First-principles data

K₂ZrClI₃Br₂ (Cm)
functional: r2SCAN
average distance between K and its 10 nearest neighbours: 3.795 Å